Simulation summary

MACE-MPA-0 (machine-learned potential) predicts that Zr2Ni2Ge3 (Cmcm) has a unit-cell volume (Z = 4) of 445.5 Å³.
DFT-r2SCAN gives Ga4Ag4Mg5 (I4/m) a unit-cell volume of 492.4 Å³ and a number of formula units Z of 2.
DFT-PBEsol predicts that YInGeMoS8 (I-4m2) has a unit-cell volume (Z = 2) of 572.1 Å³.
DFT-r2SCAN predicts that Zn2HgSe3 (C2) has a unit-cell volume (12 atoms) of 272.5 Å³.